First-principles data

Formula & Space group & Case & Theory & Result \\
\hline
Ca2AlSbO6 & P21/c & (001) surface, ending in Ca2O2 over 2 O, from the bulk band edges & r2SCAN meta-GGA & surface electron affinity 0.69 eV \\
LaMn2GeN(112) & Cmcm, no. 63 & - & r2SCAN meta-GGA & surface ionization energy 3.68 eV \\
SrPb2Te3 & P-3m1 & neutral Te vacancy (next to 6 Pb), 24-atom cell & r2SCAN meta-GGA & theoretical widest gap near the Fermi level 1.014 eV; theoretical gap between filled and empty levels 1.014 eV \\
Mg3Ge3V2O12 & C2/m, no. 12 & - & r2SCAN+U & energy of formation -2.44 eV/atom \\
P63/mmc BaAgSb(0001) on P3121 AlPO4(0001) & - & - & r2SCAN+rVV10 & shortest distance across 2.61 Å \\
CsRb2K2ReO6 & C2/m, no. 12 & - & r2SCAN meta-GGA & hole mass (along [101]) 2.4 m_e; hole mass (along [10−1]) 22 m_e; hole mass (along b) 36 m_e \\
Mo2TeSe3 & P-6m2, no. 187 & - & r2SCAN and r2SCAN+rVV10 & highest polar longitudinal frequency 349 cm-1 \\
Ir4Sb4TeSe3 & R3, no. 146 & - & GGA-PBEsol & theoretical band gap 0.90 eV \\
r-boron monosulfide & R-3m, no. 166 & N substitutional on S (NS), optimal growth conditions for forming the defect & r2SCAN+rVV10 with HSE06 band edges & formation energy with Fermi level at valence band top (charge +1) 3.13 eV; formation energy with Fermi level at valence band top (charge 0) 2.41 eV; formation energy with Fermi level at valence band top (charge -1) 3.33 eV \\
Pb2GeS4 & P21/c, no. 14 & - & r2SCAN+rVV10 & mean electron mass 0.74 m_e \\
CaCu2Ga & Pna21 & - & r2SCAN meta-GGA & density 5.71 g/cm³; energy above competing phases 6 meV/atom; cohesive energy 3.48 eV/atom; states at Fermi level 0.28 per eV per atom \\
SnGeSe2 & Pm, no. 6 & -0.75% axial strain in the [010] direction & rev-vdW-DF2 & hole mass (harmonic mean over directions) 0.271 m_e; energy relative to the unstrained cell 0.275 meV/atom; uniaxial stress, positive in tension -0.359 GPa \\